At the r²SCAN+rVV10 level, monoclinic C4H9N (P2_1/c) shows an energy above the convex hull of 102 meV per atom, a crystal binding energy relative to isolated atoms of 4.19 eV per atom and a density of 1.14 g/cm^3. According to PBEsol, TiNbVW (F-43m) (+1.5% biaxial strain in the (001) plane, other dimensions held) has a near-Fermi-level density of states (DOS, window half-width ≈ 0.2 eV) of 1.692 states/eV per atom, a mean Fermi velocity ⟨vF⟩ of 3.772 10⁵ m/s, a strain energy per atom of 9.098 meV per atom and an average in-plane stress (tensile positive) of 6.001 GPa. At the r²SCAN+U level, orthorhombic AlCrO4 (Cmmm) shows a real permittivity ε′ at 633 nm of 0.11 and an imaginary part of the dielectric constant at a wavelength of 633 nm of 5.5. According to r2SCAN, La4Pd2Au5 (P2/m) has a real permittivity ε′ at 633 nm of -3.0 and an imaginary part of the dielectric constant at a wavelength of 633 nm of 12.